B2AsSb (space group P-4m2) was studied in PBEsol+D3(BJ), where its volume of the conventional unit cell (4 atoms) equals 60.89 Å³. Within DFT (PBEsol), Cu6PNbS8 (space group P-4m2) is found to have a volume of the unit cell of 334.0 Å³ and a number of formula units Z of 1. Within Tersoff (force field), SiGe (space group Pmm2) is found to have a volume of the conventional unit cell (8 atoms) of 170.2 Å³. NbMoN2 (space group Pmm2) was studied in optB88-vdW, where its volume of the conventional unit cell (4 atoms) equals 42.68 Å³. Within DFT (PBEsol), Bi6O8S (space group R-3) is found to have a cell volume V (hexagonal axes, 45 atoms) of 787.8 Å³. Within DFT (PBEsol), Zr6MoTe2 (space group P-62m) is found to have a cell volume (9 atoms) of 190.8 Å³ and a volume per atom of 21.20 Å³. Within DFT (r2SCAN), KAg2SbS4 (space group I-42m) is found to have a conventional cell volume (16 atoms) of 406.1 Å³. Within MS2, AuGa2 (space group Fm-3m) is found to have a conventional cell volume of 224.5 Å³ and a number of atoms in the cell of 12. Within DFT (PBE), In2NAs (space group Pmn21) is found to have a conventional cell volume (8 atoms) of 173.8 Å³. HfSn4O6 (space group P-421c) was studied in DFT (r2SCAN), where its unit cell volume equals 957.0 Å³ and its number of atoms in the cell equals 44. Within PET-OMAD-S (machine-learned potential), PdZn7 (space group Fm-3m) is found to have a volume of the conventional unit cell of 439.3 Å³ and a number of formula units Z of 4. ZnGa2AsPO7 (space group R3) was studied in hybrid DFT (HSE06), where its volume of the conventional unit cell (hexagonal axes) equals 490.0 Å³ and its number of formula units Z equals 3. Within BEEF-vdW, SrZn2YTe4 (space group P2/m) is found to have a unit cell volume (Z = 1) of 251.8 Å³. SrCaBi3 (space group C2/c) was studied in hybrid DFT (HSE06), where its cell volume V (20 atoms) equals 679.6 Å³ and its volume per atom equals 33.98 Å³. NaIO3 (space group R3m) was studied in r2SCAN+rVV10, where its volume of the unit cell (hexagonal axes, 15 atoms) equals 257.7 Å³. PaB4 (space group P4/mbm) was studied in DFT (PBE), where its unit cell volume (Z = 4) equals 202.0 Å³. Within DFT (PBEsol), MgHfTiAg (space group P4mm) is found to have a unit cell volume of 75.19 Å³ and a number of formula units Z of 1. CaSnO3 (space group R-3) was studied in DFT (PBEsol), where its volume of the unit cell (hexagonal axes, Z = 6) equals 401.3 Å³. PdGe3P2 (space group P1) was studied in r2SCAN+D3(BJ)-ATM, where its cell volume V (12 atoms) equals 221.6 Å³ and its volume per atom equals 18.47 Å³. Mg5BeNiO8 (space group Immm) was studied in PET-MAD-S 1.6 (machine-learned potential), where its unit cell volume (Z = 2) equals 275.3 Å³. SrCaZrTiO6 (space group I-4) was studied in MACE-MPA-0 (machine-learned potential), where its volume of the unit cell equals 258.5 Å³, its number of formula units Z equals 2 and its volume per atom equals 12.92 Å³. Sc5Co4Au (space group P4/mmm) was studied in DFT (r2SCAN), where its cell volume equals 163.2 Å³, its number of formula units Z equals 1 and its volume per atom equals 16.32 Å³. Na5PH2 (space group P4/mmm) was studied in PET-OMat-S+D3(BJ) (machine-learned potential), where its unit cell volume equals 165.0 Å³ and its number of formula units Z equals 1. Within DFT (r2SCAN), NiPt2 (space group I41/amd) is found to have a unit cell volume (24 atoms) of 334.8 Å³ and a volume per atom of 13.95 Å³. BaAl (space group Pm-3m) was studied in PET-OMAD-S (machine-learned potential), where its cell volume (Z = 1) equals 67.27 Å³. CoPt4Cu5 (space group P-1) was studied in DFT (PBEsol), where its cell volume V (Z = 1) equals 128.7 Å³. GdBO3 (space group P21/c) was studied in DFT (r2SCAN), where its unit-cell volume (Z = 4) equals 242.6 Å³ and its volume per atom equals 12.13 Å³. Within DFT (r2SCAN), ThOsH6 (space group R-3m) is found to have a volume of the unit cell (hexagonal axes) of 208.1 Å³ and a number of formula units Z of 3. Within r2SCAN+rVV10, NaTi2CO2 (space group P-3m1) is found to have a unit cell volume of 61.68 Å³, a number of atoms in the cell of 6 and a volume per atom of 10.28 Å³. tetragonal Nb4N3 was studied in DFT (PBEsol), where its cell volume equals 163.0 Å³ and its number of formula units Z equals 2. Within DFT (r2SCAN), SrCa2Cu (space group P4mm) is found to have a volume of the conventional unit cell of 137.5 Å³ and a number of formula units Z of 1. Within DFT (PBE), defect chalcopyrite CdGa2Se4 is found to have a volume of the unit cell of 378.2 Å³ and a number of atoms in the cell of 14.